Simulation summary

Cu₂SiSe₂S (Cmc2₁, orthorhombic), (100) surface plane, top layer Se, then Cu
functional: r²SCAN
specific surface energy: 0.17 J/m²

NiPd₆Co₂ (Fmmm, orthorhombic), (010) surface plane, 11.1 Å thick film
functional: HSE06
remark: doubtful: it includes the strain energy of another functional's geometry
specific surface energy: 1.14 J/m²

CoSm₂BaO₅ (Immm, orthorhombic), (011) surface plane, top layer a half-occupied layer of Ba, then O
functional: r2SCAN+U
specific surface energy: 1.11 J/m²

La₂LiAsO₆ (R3̄, rhombohedral), (112̄0) surface plane
functional: r²SCAN
specific surface energy: 1.11 J/m²